Computed values

* Cu3VSe3S [R3m, #160]: GGA-PBEsol cell volume V (hexagonal axes, Z = 3) 490.0 Å³
* intermetallic Cd2AgAu5 [I4/mmm, #139]: PET-OMAD-S (machine-learned potential) conventional cell volume 278.5 Å³, number of formula units Z 2, volume per atom 17.40 Å³